Simulation summary

| Formula | Space group | Theory | Result |
|---|---|---|---|
| NaRa2Pt2 | R-3m | r²SCAN | conventional cell volume (hexagonal axes) 581.7 Å³; number of atoms in the cell 15 |
| Ga2At3 | I4_1/amd | HSE | conventional cell volume (20 atoms) 753.8 Å³; volume per atom 37.69 Å³ |
| YbPt3 | Pm-3m | r²SCAN | conventional cell volume (4 atoms) 67.40 Å³ |
| CaY3Pt4Cd2 | C2 | GAM | conventional cell volume 462.4 Å³; number of formula units Z 2 |